First-principles data

AlBiBa2O6 (No. 225) was studied in r2SCAN, where its energy above hull (E_hull) equals 27 meV atom⁻¹, its cohesive energy (E_coh) equals 5.15 eV/atom, its ρ equals 7.50 g/cm^3 and its ΔH_f (incl. SOC) equals -2.400 eV/atom.

Within HSE06, ZnMgGeO4 (No. 74) is found to have an n-type DOS effective mass m_d* at the HSE06 level of 0.30 m₀, a N_v*K* (electrons, HSE06) of 1, a HSE06 conduction-band effective mass in the light-mass direction of 0.30 m₀, a HSE06 electron effective mass along the heaviest direction of 0.32 m₀, a smallest HSE06 direct gap between the first and second conduction bands near the band edge of 2.3 eV and an assured electron Fermi-surface complexity factor N_v*K* at the HSE06 level of 1.

BiAgCaF6 (No. 102) was studied in r2SCAN (remark: signs depend on the cell's orientation), where its second-order nonlinear coefficient d33 equals 1.28 pm/V and its second-order nonlinear coefficient d31 equals -0.33 pm/V.

cubic LiF(100) covered by cubic Ag(100) was studied in r2SCAN+rVV10, where its shortest nearest-neighbour distance across the interface equals 2.73 Å and its interfacial dipole equals 1.15 eV.

AlScCl6 (No. 5) was studied in HSE06+D3, where its lowest ω_opt(Γ) (< 0 if imaginary) equals 91.64 1/cm.

Within r2SCAN, CuPt5Y4 (No. 12) is found to have a closest Pt–Cu contact distance of 2.63 Å, a shortest Pt–Pt bond length of 2.82 Å and a closest Y–Pt contact distance of 2.86 Å.

RuB2 (Pmmn) was studied in EV93, where its density of states within about 0.4 eV of the Fermi energy equals 0.250 states/eV per atom.

C(P) in ordered Ga0.875Al0.125P (No. 216) (site 16e at 0.38 0.38 0.38, in the growth that favours it most) was studied in r2SCAN with HSE06 band edges, where its E_f(q = 0, E_F = E_VBM) equals 2.22 eV and its E_f(q = -1, E_F = E_VBM) equals 2.29 eV.

F on O's site in AgTaO3 (R-3c) (in equilibrium with the phases into which the crystal would decompose) was studied in r2SCAN with HSE06 band edges (remark: further charges may be stable), where its E_f(q = +1, E_F = E_VBM) equals -1.20 eV and its E_f(q = 0, E_F = E_VBM) equals 2.17 eV.

AlGaIrRh (No. 99) was studied in r2SCAN, where its calculated electronic band gap E_g with SOC included equals 0.00 eV.

MgNbPt2 (P4/mmm) was studied in r2SCAN, where its mean atomic volume equals 15.8 Å^3/atom.

Within r2SCAN+SOC, conduction electrons in AlY2F9 (No. 164) is found to have a Seebeck coefficient (1e+18 cm⁻³ doping, 600 K) of -528 μV K⁻¹, a Seebeck coefficient (1e+19 cm⁻³ doping, 600 K) of -332 μV K⁻¹ and a Seebeck coefficient (1e+20 cm⁻³ doping, 600 K) of -152 μV K⁻¹.

Within r2SCAN, Co12Ce2P7 (No. 174) is found to have a mean atomic volume of 12.1 Å^3/atom.

Within r2SCAN, RhPdSr2O6 (No. 12) is found to have a saturation magnetization of 0.26 T and a spin polarisation P(E_F) of -100 %.

Zr62Ti38 glass was studied in r2SCAN (remark: a learned potential made the glass; some cells are partly ordered), where its harmonic phonon specific heat at 100 K equals 0.229 J/(g K), its harmonic phonon specific heat at 150 K equals 0.278 J/(g K), its harmonic phonon specific heat at 200 K equals 0.300 J/(g K), its harmonic phonon specific heat at 250 K equals 0.311 J/(g K), its harmonic phonon specific heat at 300 K equals 0.318 J/(g K) and its harmonic phonon specific heat at 400 K equals 0.325 J/(g K).

UTl2Li2S4 (No. 12) was studied in r2SCAN shifted to the HSE06 gap, where its calculated energy difference ΔE (absorption onset minus band gap) equals 0.38 eV, its lowest photon energy with direct absorption coefficient α_dir ≥ 10 μm⁻¹ equals 2.90 eV, its α_direct at λ = 589 nm equals 0.00 per μm and its ideal solar conversion efficiency of a 0.5 micron thick PV cell without phonon-assisted absorption equals 9.0 %.

SnSSe (No. 11) was studied in rVV10, where its mean atomic volume equals 25.4 Å^3/atom.

ZnMo2 (No. 164) was studied in r2SCAN, where its ρ equals 9.431 g/cm^3, its mean nearest-neighbour distance equals 2.656 Å, its lattice parameter a equals 4.438 Å, its c-axis lattice parameter equals 2.656 Å and its mean Zn-site bond distance (CN = 14) equals 2.867 Å.

GaFe5(010) surface (No. 65) (top layer FeGa, then Fe) was studied in r2SCAN, where its E_vac − E_F equals 4.64 eV.

Zr4C3 (C2/m) was studied in r2SCAN, where its average partial charge on zirconium by Bader partitioning equals 1.61 e and its average partial charge on carbon by Bader partitioning equals -2.15 e.

Within PET-OMat-S (machine-learned potential), GeC (germanium carbide) (No. 166) (-1.5% biaxial strain in the (10-10) plane) is found to have a mean atomic volume of 12.2 Å^3/atom.

ErTlP2Se6 (No. 4) (at 600 K) was studied in r2SCAN+rVV10, where its median free path of the heat carriers equals 19 nm, its median v_g (heat carriers) equals 1.5 km s⁻¹ and its median relaxation time τ of the heat carriers equals 9.8 ps.

Within r2SCAN+U, the (001) surface of WOF3 (P212121) (ending in half a plane of F over W, OF, OF, W, 4 F and W, from the bulk band edges) is found to have a valence band maximum below the vacuum level of 7.73 eV.

Within r2SCAN+rVV10, SnAgCsBr6 (No. 149) is found to have a density of states effective mass for electrons of 1.2 m₀, an effective density of states at the conduction band edge at 300 K of 3.5e+19 per cm³, an energy distance from the lowest conduction band to the next of 2.78 eV, a m_h* of 10 m₀, a density of states effective mass of holes of 14 m₀ and a hole effective density of states (Nv) at 300 K of 1.3e+21 per cm³.